DFT results

formula	space group	case	method	remark	result
Ag2TeS3	Cc	F on S's site, site 4a at 0.26 0.46 0.68	r2SCAN with HSE06 band edges	-	zero-phonon line for electron capture in charge state 0 1.18 eV; Franck–Condon shift for electron capture at charge 0 0.63 eV; peak emission energy Eem for electron capture at charge 0 (if radiative) 0.55 eV; PL FWHM (300 K, electron capture, initial charge 0) 0.44 eV
Rb2MoO2F4	Ama2	F vacancy, site 8c at 0.07 0.38 0.74	r2SCAN with HSE06 band edges	-	zero-phonon line for hole capture in charge state 0 4.17 eV
Cu2SiTe3	Cc, No. 9	Cu(i) center	r2SCAN+rVV10 with HSE06 band edges	further charges may be stable	zero-phonon line for hole capture in charge state -1 0.72 eV; reorganisation energy λ for hole capture by a centre of charge -1 0.20 eV; emission peak energy for radiative hole capture in charge state -1 0.52 eV
BaGeOF4	Pbcm, No. 57	K(Ba) center	r2SCAN with HSE06 band edges	further charges may be stable	zero-phonon line for electron capture in charge state 0 4.55 eV; Franck–Condon shift for electron capture at charge 0 1.61 eV; average vibrational quantum for electron capture by a centre of charge 0 53 meV; lower bound on the electron–phonon coupling strength (Huang–Rhys S) for electron capture at defect charge 0 30.5; configuration-coordinate crossing-point barrier for electron capture by the 0 charge state 1.33 eV; peak emission energy Eem for electron capture at charge 0 (if radiative) 2.94 eV